YHfNi₂ (P4/mmm)
functional: r2SCAN
ε2 at 3 eV excluding the intraband (Drude) term: 11
ε2 at 5 eV excluding the intraband (Drude) term: 11

orthorhombic strontium bismuth tantalate (Cmc2₁), neutral vacant Ta site, in the tantalum-rich limit
functional: r2SCAN
unrelaxed formation energy E_f: 20.06 eV

CaPS₃ (P2₁/c), I substitutional on S (site 3 of 3), substituted fraction x = 1/24
functional: PBEsol
total spin moment ms of the cell: 1 Bohr magnetons
max. atomic spin moment ms: 0.216 Bohr magnetons

Sc₂ZnSi₂ (C2/m)
functional: r2SCAN, with independent particles
film extinction coefficient at 193 nm: 2.48
film refractive index at 193 nm: 1.45

Hf₃NbZn₂ (P4/mmm)
functional: r2SCAN
unscreened Drude plasma energy: 4.41 eV
minimum unscreened ħω_p over polarizations: 2.35 eV
energy of the lowest-lying plasmon: 16.80 eV
opaque-surface solar absorptance α_sol: 44 %
fraction of daylight transmitted by a 10-nm-thick film: 23 %
spectral extent of optical hyperbolicity: 0.00 eV

CaLaAl (R3̄m)
functional: r2SCAN
Ca 3d partial density of states at the Fermi level per eV per Ca atom: 0.13
La 5d partial density of states at the Fermi level per eV per La atom: 0.20
La 4f partial density of states at the Fermi level per eV per La atom: 0.009
Al 3p partial density of states at the Fermi level per eV per Al atom: 0.037

CuS₂C₂O₆H₆ (P1̄)
functional: mBEEF
remark: doubtful
reciprocal of the direction-averaged inverse hole effective mass: 3.938 m_e

RbKS (Pnma), H in an interstitial position, at the chemical potential limit most favorable to the defect
functional: r2SCAN+rVV10 with HSE06 band edges
ΔHf (EF = E_VBM + Eg/2): 1.31 eV

Cu₂AlCrO₄ (P3̄m1)
functional: r2SCAN+U
VB1–VB2 splitting in the spin channel of the VBM: 0.00 eV

YCd2SbO6 (R3)
functional: MGGAC
CBM effective mass: 0.31 m_e

BaSrAsBr (R3m)
functional: r2SCAN
a: 4.665 Å
length of lattice vector c: 22.95 Å
ρ: 4.374 g cm⁻³
⟨dNN⟩: 3.205 Å
mean As–neighbor distance (6 nearest neighbors): 3.157 Å

Zn3CoAl8O16 (P-4m2), at 300 K
functional: r2SCAN+U
median heat-carrier MFP: 100 nm
median vg of heat-carrying phonons: 4.6 km s⁻¹
median relaxation time of heat-carrying phonons: 21 ps

Ca2CoScO6 (P21/c)
functional: r2SCAN+U
EFG Vzz (Ca): -2.08 ×10²¹ V/m²
EFG asymmetry parameter η at the Ca site: 0.28
Ca NQCC (absolute value): 2.05 MHz
highest-frequency Ca NQR line: 0.436 MHz
EFG Vzz (Co): 16.1 ×10²¹ V/m²
EFG asymmetry parameter η at the Co site: 0.42

Y₃Ni₆Ge₂ (Im3̄m), double counting: fixed, bands: r2scan, kelvin: 600
functional: r2SCAN+DMFT at 600 K with a fixed double counting
share of the density of states projected onto magnetic ions at the poorer gap edge in dynamical mean-field theory (0 if there is no gap or a wide band sets it): 0.00 %

BaAsO₃ (P1)
functional: r2SCAN with spin–orbit coupling
valence-band spin splitting Δv: 11 meV
conduction band spin-splitting energy: 0.00 meV

Mg₆CoMnO₈ (P4/mmm)
functional: HSE06
maximum absolute local magnetic moment on Mn (atomic-sphere integration): 4.15 Bohr magnetons
maximum absolute local magnetic moment on Co (atomic-sphere integration): 2.57 Bohr magnetons

K₂SrCr₂O₈ (R3̄m), neutral vacant Cr site, cell size N_atoms = 26
functional: r2SCAN
remark: doubtful: the cell's symmetry or starting geometry may have kept it from a lower structure
total spin moment ms of the cell: 6 Bohr magnetons
max. atomic spin moment ms: 1.505 Bohr magnetons

cubic spinel cadmium chromite
functional: r2SCAN+U
EFG Vzz (Cd): 0.00 ×10²¹ V/m²
EFG Vzz (Cr): -2.51 ×10²¹ V/m²
EFG asymmetry parameter η at the Cr site: 0.00
Cr NQCC (absolute value): 9.10 MHz
highest-frequency Cr NQR line: 4.55 MHz
EFG Vzz (O): 0.55 ×10²¹ V/m²

NiPd4O5 (P42/m), temperature: 300
functional: Boltzmann equation in the hybrid HSE06
mean relative phonon linewidth at 300 K (BTE, HSE06): 0.41 %
wave-like tunneling fraction of κL at 300 K from the Boltzmann transport equation with HSE06: 0.49 %

TaNbN2 (Pm), (20-1) surface
functional: r2SCAN
surface energy: 3.1 J m-2

KVF₄ (Pna2₁)
functional: r2SCAN+U
average Bader charge of K: 0.91 e
average Bader charge of V: 2.13 e
average Bader charge of F: -0.76 e

pyrite-type ZnSe2 (Pa-3)
functional: HSE06
optical dielectric constant: 9.15
RI: 3.02
birefringence δ: 0.000
sub-gap reflectivity R: 0.253
electronic polarisability: 10.9 Å³ per formula unit

Sc2MnSnC (P4/mmm)
functional: r2SCAN
L* (CIELAB colour): 72
CIE 1976 a* coordinate: 1
b* (CIELAB color): -2
CIELAB chroma C*: 3

K₂PdBi₂ (Cmcm)
functional: r2SCAN+rVV10
EFG Vzz (Bi): 55.9 ×10²¹ V/m²
EFG asymmetry parameter η at the Bi site: 0.06
Bi NQCC (absolute value): 570 MHz
highest-frequency Bi NQR line: 95.0 MHz